Calculated properties

According to band alignment in G0W0 (on r2SCAN's bands), the (0001) facet of LuAlS3 (P-3m1) has a surface G₀W₀ ionization energy (IE) of the lowest-energy facet of 6.03 eV and a surface electron affinity from one-shot GW of 3.15 eV. At the band alignment in G0W0 (on r2SCAN's bands) level, the (010) surface of Al4O2(BO4)(BO3) (Cmc21) shows a surface G₀W₀ ionization energy (IE) of the lowest-energy facet of 10.38 eV and a G0W0 electron affinity of the most stable surface of 1.68 eV. At the G0W0 from r2SCAN, with the vacuum from r2SCAN level, the (1 1 1) facet of Sc3GaO6 (Ia-3) shows a surface G₀W₀ ionization energy (IE) of the lowest-energy facet of 7.94 eV and a G0W0 electron affinity of the most stable surface of 2.97 eV.